Computed values

formula, space group, theory, superconducting temperature by isotropic Eliashberg theory [K]
SmNi2As2, P4/nmm, isotropic Eliashberg theory in PBEsol, 0.2